[hybrid DFT (HSE06)] Rh3AsP (I2_12_12_1): unit-cell volume = 286.4 Å³, number of atoms in the cell = 20
[DFT (r2SCAN)] Tl2Cr3Se6 (C2/m): conventional cell volume = 537.0 Å³, number of formula units Z = 2